Na2MgSnS4 (P2/m, monoclinic) by r2SCAN meta-GGA -> enthalpy of formation -1.2 eV/atom
MoW3 (Fm-3m) by WC -> density of states within about 0.4 eV of the Fermi energy 0.532 states/eV per atom
cubic strontium titanate by DFT (PBEsol) -> mean high-frequency relative permittivity 6.357, n∞ (orientational average) 2.521, birefringence (ne − no) 0.000; vs experiment: electronic permittivity 5.2 (perovskite), refractive index 2.49 (average index); SrTiO3 (phase not stated): size of the birefringence 0.0024 (single crystal, fully 18O-substituted, approximate low-temperature maximum, under 1.40 kV/cm along [110], rotating analyzer)
C15 TaV2, at a pressure of 6 GPa by DFT (PBE) -> density of states within about 0.2 eV of the Fermi energy 1.324 states/eV per atom
La2O2(CN2) (lanthanum dioxymonocyanamide) (Fmmm, orthorhombic) by r2SCAN+rVV10 -> computed smallest direct gap 2.81 eV
CaMgCu (Pnma) by r2SCAN+rVV10 -> magnetic moment 0.0 Bohr magnetons per atom
SrCaPt (Pnma, orthorhombic) by HSE06 hybrid DFT -> enthalpy of formation -0.7 eV/atom
Sc2HfTe5 (C2/m) by r2SCAN+rVV10 -> magnetic moment 0.0 Bohr magnetons per atom
Cr2O5·H2O (P1, triclinic) by r2SCAN meta-GGA -> volumetric mass density 3.03 g/cm³, cohesive energy 4.43 eV/atom
GaBr3 (gallium tribromide) (I222, orthorhombic) by r2SCAN+D4 -> volumetric mass density 3.92 g/cm³, energy above the lowest-energy combination of other phases 15 meV/atom; vs experiment: GaBr3 (phase not stated): density 3.7 g/cm³
rocksalt lanthanum monotelluride by PET-OMAD-S (machine-learned potential) -> arithmetic mean of the Voigt and Reuss shear moduli 14.88 GPa, Young's modulus (Voigt–Reuss–Hill average) 41.98 GPa, elastic tensor component C11 164.5 GPa, elastic tensor component C12 35.17 GPa, elastic tensor component C44 1.74 GPa, ν_VRH 0.411
Ti2VC2N (I4mm) by PET-OMat-S (machine-learned potential) -> lowest optical phonon frequency at Γ (imaginary shown as negative) 227.0 cm⁻¹